triclinic C5H9NO6S in P-1, triclinic by r2SCAN+rVV10 -> elastic stiffness C24 0.8 GPa, elastic stiffness C25 1.1 GPa, elastic stiffness C26 3.9 GPa, elastic stiffness C34 -10.4 GPa, elastic stiffness C35 6.4 GPa, elastic stiffness C36 -0.8 GPa